Ca2Ag2Al (Immm) | DFT-r2SCAN | VLT (10 nm film): 42 % | width of the hyperbolic region: 0.00 eV | ⟨ε2^inter⟩ (800–2500 nm): 47
orthorhombic Y2PO (Pmmn, no. 59) | DFT-r2SCAN | VLT (10 nm film): 61 % | width of the hyperbolic region: 0.45 eV | ⟨ε2^inter⟩ (800–2500 nm): 7.0